PET-OMAD-S (machine-learned potential) gives NaCl-type lanthanum phosphide (at 8 gigapascals) a modulus of rigidity (Hill average) of 20.56 GPa, an isotropic Young's modulus in the Voigt–Reuss–Hill (VRH) scheme of 57.46 GPa, a C11 of 227.5 GPa, a C12 of 26.50 GPa, a C44 of 0.41 GPa and a Poisson's ratio ν_H in the Hill approximation of 0.398.
DFT (r2SCAN) gives strontium protactinium oxide (SrPa2O6) (P-3m1) a density ρ of 8.50 g/cc, a decomposition energy (negative if stable) of -100 meV/atom and a cohesion energy of 7.35 eV per atom.
DFT (r2SCAN) gives iron chromium sulfide (FeCr3S6) (P31m) (remark: the magnetic order is undecided) a highest magnetic moment on any atom of 3.38 Bohr magnetons, a net magnetization of 0.25 T and a magnetic energy difference ΔE = E_other − E_FM (lowest-energy other order) of -96 meV per magnetic atom.
DFT (r2SCAN) gives zirconium manganese arsenide (ZrMnAs) (P-62m) a total magnetic moment per atom of 0.00 Bohr magnetons per atom.
DFT (r2SCAN) gives the Mn-Co-Zn compound MnCoZn2 (I4/mmm) a V/N of 12.7 Å³/atom.
DFT (r2SCAN) predicts that gallium phosphide (GaP) (under biaxial strain of -1% in the (001) plane) has an electron band mass of 0.31 mₑ. In experiments on unstrained GaP (zincblende, F-43m), the electron mass is 0.35 m_e.
r2SCAN with independent particles and HSE06's gap, where absorption reaches 1 per μm predicts that calcium magnesium beryllium nitride (CaMgBeN2) (C2/m) (remark: by direct transitions alone, 0.91 eV above the indirect gap) has an optical absorption edge taken at α = 1 μm⁻¹ of 2.89 eV.
r2SCAN with the coupling to phonons predicts that sodium rhenium oxide (NaRe2O6) (Fm-3m) has an electronic heat capacity coefficient γ_el (r2SCAN functional) of 6.40 mJ/(mol K²).